Calculated properties

Within rMS-RPBEl, Ga4AlSb4As in Imm2 is found to have a unit cell volume of 568.3 Å³ and a number of formula units Z of 2.
Within HSE06 hybrid DFT, ZnN2H4 in I-42d, #122 is found to have a unit cell volume of 290.1 Å³, a number of formula units Z of 4 and a volume per atom of 10.36 Å³.
Within PBE+D3(BJ), Hf2ZrSSe5 in Cm is found to have a unit cell volume of 430.5 Å³ and a number of formula units Z of 2.
Within DFT (PBE), AgBrCl8 in Pccm, #49 is found to have a volume of the conventional unit cell (20 atoms) of 857.0 Å³ and a volume per atom of 42.85 Å³.
Within DFT (PBEsol), Ga3In2P3Se3 in Pmm2, #25 is found to have a unit cell volume (Z = 1) of 262.1 Å³.
anatase TiO2 was studied in PBE+D3(BJ), where its volume of the unit cell (Z = 4) equals 137.3 Å³.
HgCaO2 in P6_3/mmc, #194 was studied in DFT-LDA, where its unit cell volume (Z = 2) equals 130.0 Å³.
Mg2C3 in Pnnm, #58 was studied in MS-PBEl, where its cell volume (10 atoms) equals 128.1 Å³.
BiZnZr in P4/nmm, #129 was studied in r2SCAN meta-GGA, where its volume of the unit cell (6 atoms) equals 137.8 Å³.
Within r2SCAN meta-GGA, KAuCl2 in P63/mmc is found to have a unit cell volume (Z = 2) of 301.4 Å³.
Within HSE06 hybrid DFT, Ti2Ru2CoCuAl2 in P-4m2 is found to have a unit cell volume of 105.8 Å³, a number of formula units Z of 1 and a volume per atom of 13.23 Å³.
TiAg4Zn5 in P4/mmm was studied in r2SCAN meta-GGA, where its unit cell volume (10 atoms) equals 155.2 Å³ and its volume per atom equals 15.52 Å³.